First-principles data

As3CsZn4 (P4/mmm) was studied in DFT (r2SCAN), where its rms atomic displacement of cesium per Cartesian direction at 0 K equals 0.050 Å, its rms atomic displacement of zinc per Cartesian direction at 0 K equals 0.053 Å and its rms atomic displacement of arsenic per Cartesian direction at 0 K equals 0.046 Å.
Within DFT (r2SCAN), orthorhombic Cu<sub>2</sub>FeSiS<sub>4</sub> (Pmn2<sub>1</sub>, #31) is found to have an rms atomic displacement of copper per Cartesian direction at 0 K of 0.052 Å, an rms atomic displacement of iron per Cartesian direction at 0 K of 0.049 Å, an rms atomic displacement of silicon per Cartesian direction at 0 K of 0.048 Å and an rms atomic displacement of sulfur per Cartesian direction at 0 K of 0.049 Å.
tetragonal ThMn<sub>2</sub>Ge<sub>2</sub> (I4/mmm, #139) was studied in DFT (r2SCAN), where its rms atomic displacement of thorium per Cartesian direction at 0 K equals 0.029 Å, its rms atomic displacement of manganese per Cartesian direction at 0 K equals 0.044 Å and its rms atomic displacement of germanium per Cartesian direction at 0 K equals 0.040 Å.
Within DFT (r2SCAN), hexagonal SrAl<sub>12</sub>O<sub>19</sub> (P6<sub>3</sub>mc, #186) is found to have an rms atomic displacement of strontium per Cartesian direction at 0 K of 0.039 Å, an rms atomic displacement of aluminum per Cartesian direction at 0 K of 0.042 Å and an rms atomic displacement of oxygen per Cartesian direction at 0 K of 0.049 Å.
Within DFT (r2SCAN), triclinic Y<sub>4</sub>Zr<sub>3</sub>O<sub>12</sub> (P-1, #2) is found to have an rms atomic displacement of yttrium per Cartesian direction at 0 K of 0.034 Å, an rms atomic displacement of zirconium per Cartesian direction at 0 K of 0.033 Å and an rms atomic displacement of oxygen per Cartesian direction at 0 K of 0.055 Å.
Within DFT (r2SCAN), Na2[B(OH)4]Cl (P4/nmm) is found to have an rms atomic displacement of sodium per Cartesian direction at 0 K of 0.068 Å, an rms atomic displacement of hydrogen per Cartesian direction at 0 K of 0.139 Å, an rms atomic displacement of boron per Cartesian direction at 0 K of 0.058 Å, an rms atomic displacement of oxygen per Cartesian direction at 0 K of 0.066 Å and an rms atomic displacement of chlorine per Cartesian direction at 0 K of 0.060 Å.
Within DFT (r2SCAN), MgSi(BO3)2 (R-3) is found to have an rms atomic displacement of magnesium per Cartesian direction at 0 K of 0.050 Å, an rms atomic displacement of silicon per Cartesian direction at 0 K of 0.039 Å, an rms atomic displacement of boron per Cartesian direction at 0 K of 0.049 Å and an rms atomic displacement of oxygen per Cartesian direction at 0 K of 0.048 Å.
Within DFT (r2SCAN), orthorhombic Sc<sub>3</sub>O<sub>2</sub>F<sub>5</sub> (Pnma, #62) is found to have an rms atomic displacement of scandium per Cartesian direction at 0 K of 0.040 Å, an rms atomic displacement of oxygen per Cartesian direction at 0 K of 0.052 Å and an rms atomic displacement of fluorine per Cartesian direction at 0 K of 0.059 Å.
cubic SrLa<sub>2</sub>O<sub>4</sub> (Fd-3m, #227) was studied in DFT (r2SCAN), where its rms atomic displacement of strontium per Cartesian direction at 0 K equals 0.041 Å, its rms atomic displacement of lanthanum per Cartesian direction at 0 K equals 0.034 Å and its rms atomic displacement of oxygen per Cartesian direction at 0 K equals 0.062 Å.
rhombohedral InGeSe (R-3m, #166) was studied in r2SCAN+rVV10, where its rms atomic displacement of indium per Cartesian direction at 0 K equals 0.042 Å, its rms atomic displacement of germanium per Cartesian direction at 0 K equals 0.042 Å and its rms atomic displacement of selenium per Cartesian direction at 0 K equals 0.045 Å.
Within DFT (r2SCAN), La3AlO6 (Cmc21) is found to have an rms atomic displacement of lanthanum per Cartesian direction at 0 K of 0.033 Å, an rms atomic displacement of aluminum per Cartesian direction at 0 K of 0.044 Å and an rms atomic displacement of oxygen per Cartesian direction at 0 K of 0.059 Å.
Within r2SCAN+rVV10, tetragonal CdZnTe<sub>2</sub> (I-42d, #122) is found to have an rms atomic displacement of cadmium per Cartesian direction at 0 K of 0.047 Å, an rms atomic displacement of zinc per Cartesian direction at 0 K of 0.051 Å and an rms atomic displacement of tellurium per Cartesian direction at 0 K of 0.041 Å.
Mg2B25 (P-4n2) was studied in DFT (r2SCAN), where its rms atomic displacement of magnesium per Cartesian direction at 0 K equals 0.054 Å and its rms atomic displacement of boron per Cartesian direction at 0 K equals 0.051 Å.
Within DFT (r2SCAN), monoclinic YAu<sub>2</sub>(SO<sub>4</sub>)<sub>4</sub> (C2/m, #12) is found to have an rms atomic displacement of yttrium per Cartesian direction at 0 K of 0.039 Å, an rms atomic displacement of gold per Cartesian direction at 0 K of 0.033 Å, an rms atomic displacement of sulfur per Cartesian direction at 0 K of 0.043 Å and an rms atomic displacement of oxygen per Cartesian direction at 0 K of 0.062 Å.
Within DFT (r2SCAN), orthorhombic CaInAlS<sub>4</sub> (Cmcm, #63) is found to have an rms atomic displacement of calcium per Cartesian direction at 0 K of 0.054 Å, an rms atomic displacement of indium per Cartesian direction at 0 K of 0.043 Å, an rms atomic displacement of aluminum per Cartesian direction at 0 K of 0.053 Å and an rms atomic displacement of sulfur per Cartesian direction at 0 K of 0.057 Å.
Within r2SCAN+rVV10, tetragonal Ba<sub>4</sub>TiSb<sub>4</sub> (P4<sub>2</sub>/nmc, #137) is found to have an rms atomic displacement of barium per Cartesian direction at 0 K of 0.043 Å, an rms atomic displacement of titanium per Cartesian direction at 0 K of 0.045 Å and an rms atomic displacement of antimony per Cartesian direction at 0 K of 0.043 Å.
Mg31NiO32 (Pm-3m) was studied in r2SCAN+U, where its rms atomic displacement of magnesium per Cartesian direction at 0 K equals 0.047 Å, its rms atomic displacement of nickel per Cartesian direction at 0 K equals 0.037 Å and its rms atomic displacement of oxygen per Cartesian direction at 0 K equals 0.050 Å.
Within DFT (r2SCAN), monoclinic Na<sub>2</sub>Er<sub>2</sub>B<sub>2</sub>TeO<sub>10</sub> (P2<sub>1</sub>/c, #14) is found to have an rms atomic displacement of sodium per Cartesian direction at 0 K of 0.070 Å, an rms atomic displacement of erbium per Cartesian direction at 0 K of 0.029 Å, an rms atomic displacement of boron per Cartesian direction at 0 K of 0.052 Å, an rms atomic displacement of tellurium per Cartesian direction at 0 K of 0.028 Å and an rms atomic displacement of oxygen per Cartesian direction at 0 K of 0.056 Å.
Within r2SCAN+rVV10, orthorhombic SrGa<sub>2</sub>Se<sub>2</sub>S<sub>2</sub> (Cccm, #66) is found to have an rms atomic displacement of strontium per Cartesian direction at 0 K of 0.047 Å, an rms atomic displacement of gallium per Cartesian direction at 0 K of 0.044 Å, an rms atomic displacement of selenium per Cartesian direction at 0 K of 0.044 Å and an rms atomic displacement of sulfur per Cartesian direction at 0 K of 0.053 Å.
orthorhombic CaNiSi<sub>2</sub> (Cmcm, #63) was studied in DFT (r2SCAN), where its rms atomic displacement of calcium per Cartesian direction at 0 K equals 0.048 Å, its rms atomic displacement of nickel per Cartesian direction at 0 K equals 0.042 Å and its rms atomic displacement of silicon per Cartesian direction at 0 K equals 0.051 Å.
BaZn(CO3)F2 (P63/m) was studied in DFT (r2SCAN), where its rms atomic displacement of barium per Cartesian direction at 0 K equals 0.039 Å, its rms atomic displacement of zinc per Cartesian direction at 0 K equals 0.043 Å, its rms atomic displacement of carbon per Cartesian direction at 0 K equals 0.051 Å, its rms atomic displacement of oxygen per Cartesian direction at 0 K equals 0.060 Å and its rms atomic displacement of fluorine per Cartesian direction at 0 K equals 0.068 Å.
Sr4Cu2Fe3O8Se2 (I4/mmm) was studied in DFT (r2SCAN), where its rms atomic displacement of strontium per Cartesian direction at 0 K equals 0.041 Å, its rms atomic displacement of copper per Cartesian direction at 0 K equals 0.053 Å, its rms atomic displacement of iron per Cartesian direction at 0 K equals 0.038 Å, its rms atomic displacement of oxygen per Cartesian direction at 0 K equals 0.062 Å and its rms atomic displacement of selenium per Cartesian direction at 0 K equals 0.043 Å.
Ca2ZrTiSi2O10 (P-1) was studied in DFT (r2SCAN), where its rms atomic displacement of calcium per Cartesian direction at 0 K equals 0.053 Å, its rms atomic displacement of zirconium per Cartesian direction at 0 K equals 0.034 Å, its rms atomic displacement of titanium per Cartesian direction at 0 K equals 0.039 Å, its rms atomic displacement of silicon per Cartesian direction at 0 K equals 0.040 Å and its rms atomic displacement of oxygen per Cartesian direction at 0 K equals 0.056 Å.
Within DFT (r2SCAN), Zn4InGaO7 (P63/mmc) is found to have an rms atomic displacement of zinc per Cartesian direction at 0 K of 0.042 Å, an rms atomic displacement of indium per Cartesian direction at 0 K of 0.033 Å, an rms atomic displacement of gallium per Cartesian direction at 0 K of 0.036 Å and an rms atomic displacement of oxygen per Cartesian direction at 0 K of 0.053 Å.